formula  symmetry  theory  lowest q = 0 optical phonon frequency ν_opt (minus sign if imaginary) [cm-1]
cubic barium strontium tungsten oxide (Ba₂SrWO₆)  Fm-3m  PET-OMat-S (machine-learned potential)  -126.9